Calculated properties

film of InGaAs<sub>2</sub>(100) (P-4m2) [zincblende (110)] on PbZrO<sub>3</sub>(100) (Pbam), lattice match 3 by r²SCAN+rVV10 => work of separation 0.684 J/m², shortest distance across 1.93 Å, interface dipole 0.835 eV
film of MnAs(10-11) (P6<sub>3</sub>/mmc) on Li<sub>3</sub>P(0001) (P6<sub>3</sub>/mmc) by r²SCAN+rVV10 (remark: this method failed a lab check: work of separation) => work of separation 1.23 J/m²
film of C(0001) (P6<sub>3</sub>/mmc) on InSb(110) (F-43m) by r²SCAN+rVV10 (remark: this method failed a lab check: work of separation) => work of separation 0.212 J/m²
film of TiAlN<sub>2</sub>(001) (P4/mmm) [rock salt (100)] on InGaZnO<sub>4</sub>(11-20) (R3m) by r²SCAN+rVV10 (remark: this method failed a lab check: work of separation) => work of separation 2.19 J/m²
Immm CsO(011) on Pm-3m SrTiO3(110) by r²SCAN+rVV10 => work of separation 0.34 J/m², shortest distance across 3.12 Å, interface dipole -2.16 eV
CoAl(110)/ZrO<sub>2</sub>(001) (baddeleyite structure) by r²SCAN+rVV10 (remark: this method failed a lab check: a work of adhesion's change between two substrates) => work of separation 1.66 J/m², work of adhesion (at most twice the metal's surface energy) 1.66 J/m², contact angle 112 degrees
film of AuZn(110) (Pm-3m) on YNiBi(110) (F-43m) by r²SCAN+rVV10 (remark: this method failed a lab check: work of separation) => work of separation 2.12 J/m²
film of Zn<sub>2</sub>SnO<sub>4</sub>(101) (Imma) [spinel (111)] on AlGaN<sub>2</sub>(010) (Pmc2<sub>1</sub>) [wurtzite (10-10)] by r²SCAN+rVV10 => work of separation 2.18 J/m², shortest distance across 1.86 Å, interface dipole -1.01 eV